Pd₄Zn₂GaSn (P4/mmm); DFT-PBEsol; volume of the unit cell: 118.6 Å³; number of atoms in the cell: 8
Y2Cu3As4 (P4/nmm); r2SCAN+rVV10; unit cell volume (Z = 4): 645.1 Å³
CuCo2Ni2 (C2/m); DFT-HSE06 (remark: doubtful: the cell isn't fully relaxed); unit cell volume (Z = 2): 117.8 Å³; volume per atom: 11.78 Å³
Rb₃CrH₆ (Fm3̄m); DFT-r2SCAN; cell volume (Z = 4): 688.3 Å³
Rb₃AuI₂ (I4/mmm); r2SCAN-L; volume of the conventional unit cell: 569.1 Å³; number of atoms in the cell: 12
YScZn₄ (C2/m); DFT-r2SCAN; conventional cell volume: 216.5 Å³; number of formula units Z: 2; volume per atom: 18.05 Å³
ordered Ge₀.₂₅Si₀.₇₅ (R3m); GFN1-xTB (tight binding); unit cell volume (hexagonal axes): 540.4 Å³; number of atoms in the cell: 24
palladosilicide (dipalladium silicide); r2SCAN+D4; volume of the conventional unit cell (9 atoms): 125.8 Å³
Y₂ZnRuO₆ (P2₁/m); DFT-HSE06; unit cell volume: 244.4 Å³; number of formula units Z: 2
NaCl-type silver monoiodide; DFT-PBE; unit-cell volume: 234.4 Å³; number of atoms in the cell: 8; volume per atom: 29.30 Å³
HfTaPd10 (C2/m); TM; unit cell volume (24 atoms): 363.7 Å³; volume per atom: 15.15 Å³
CsCrF4 (P-62m); PBE+U; unit-cell volume: 332.1 Å³; number of atoms in the cell: 18